Computed values

Task: estimate the r²SCAN result for P3Sc2Y in P-3m1.
Answer: V_zz(Y) 0.01 ×10²¹ V/m² and V_zz(Sc) 0.03 ×10²¹ V/m²

Task: estimate the r²SCAN result for Mg3PdGa in Pmmn.
Answer: V_zz(Pd) 3.52 ×10²¹ V/m², Pd quadrupolar asymmetry parameter η_Q 0.85, modulus of the palladium nuclear quadrupole coupling e²Qq/h 56.2 MHz, Pd NQR frequency ν_NQR (highest line) 15.2 MHz, V_zz(Ga) 5.43 ×10²¹ V/m² and Ga quadrupolar asymmetry parameter η_Q 0.27

Q: What does r²SCAN give for BaIn2Mg2 in I4/mmm?
A: The V_zz(Ba) is 5.52 ×10²¹ V/m², the Ba quadrupolar asymmetry parameter η_Q is 0.00, the modulus of the barium nuclear quadrupole coupling e²Qq/h is 31.5 MHz, the Ba NQR frequency ν_NQR (highest line) is 15.7 MHz, the V_zz(Mg) is -0.31 ×10²¹ V/m² and the Mg quadrupolar asymmetry parameter η_Q is 0.00.

Q: What does r2SCAN+rVV10 give for Br12Cd5Ge in C2/m?
A: The V_zz(Ge) is 0.74 ×10²¹ V/m², the Ge quadrupolar asymmetry parameter η_Q is 0.00, the modulus of the germanium nuclear quadrupole coupling e²Qq/h is 3.50 MHz and the Ge NQR frequency ν_NQR (highest line) is 0.583 MHz.

Task: estimate the r²SCAN result for Al2K2O9P2 in P-1.
Answer: V_zz(K) -1.94 ×10²¹ V/m², K quadrupolar asymmetry parameter η_Q 0.94, modulus of the potassium nuclear quadrupole coupling e²Qq/h 2.82 MHz, K NQR frequency ν_NQR (highest line) 1.61 MHz, V_zz(Al) -2.43 ×10²¹ V/m² and Al quadrupolar asymmetry parameter η_Q 0.15

Q: What does r²SCAN give for F6KPd in R-3m?
A: The V_zz(K) is 0.86 ×10²¹ V/m², the K quadrupolar asymmetry parameter η_Q is 0.00, the modulus of the potassium nuclear quadrupole coupling e²Qq/h is 1.26 MHz, the K NQR frequency ν_NQR (highest line) is 0.628 MHz, the V_zz(F) is 21.4 ×10²¹ V/m² and the F quadrupolar asymmetry parameter η_Q is 0.22.

Q: What does r²SCAN give for Zn6GaAl12 in R-3?
A: The V_zz(Zn) is 0.60 ×10²¹ V/m², the Zn quadrupolar asymmetry parameter η_Q is 0.78, the modulus of the zinc nuclear quadrupole coupling e²Qq/h is 1.77 MHz, the Zn NQR frequency ν_NQR (highest line) is 0.486 MHz, the V_zz(Ga) is -1.21 ×10²¹ V/m² and the Ga quadrupolar asymmetry parameter η_Q is 0.00.

Task: estimate the r²SCAN result for Cu3Sb4Y3 in I-43d.
Answer: V_zz(Y) 3.68 ×10²¹ V/m², Y quadrupolar asymmetry parameter η_Q 0.00, V_zz(Cu) 0.39 ×10²¹ V/m², Cu quadrupolar asymmetry parameter η_Q 0.00, modulus of the copper nuclear quadrupole coupling e²Qq/h 2.05 MHz and Cu NQR frequency ν_NQR (highest line) 1.03 MHz

Task: estimate the r²SCAN result for Ag2SnY in Pmmn.
Answer: V_zz(Y) 2.60 ×10²¹ V/m², Y quadrupolar asymmetry parameter η_Q 0.98, V_zz(Ag) 4.90 ×10²¹ V/m², Ag quadrupolar asymmetry parameter η_Q 0.23, V_zz(Sn) -10.9 ×10²¹ V/m² and Sn quadrupolar asymmetry parameter η_Q 0.48

Q: What does r²SCAN give for InSc7 in Fm-3m?
A: The V_zz(In) is 0.00 ×10²¹ V/m².

Task: estimate the r2SCAN+rVV10 result for AgBaScSe3 in P2_1/m.
Answer: V_zz(Sc) -1.46 ×10²¹ V/m², Sc quadrupolar asymmetry parameter η_Q 0.77, modulus of the scandium nuclear quadrupole coupling e²Qq/h 7.79 MHz and Sc NQR frequency ν_NQR (highest line) 1.56 MHz

Q: What does r²SCAN give for AlCGdO in R-3m?
A: The V_zz(O) is 1.98 ×10²¹ V/m², the O quadrupolar asymmetry parameter η_Q is 0.00, the modulus of the oxygen nuclear quadrupole coupling e²Qq/h is 1.22 MHz and the O NQR frequency ν_NQR (highest line) is 0.367 MHz.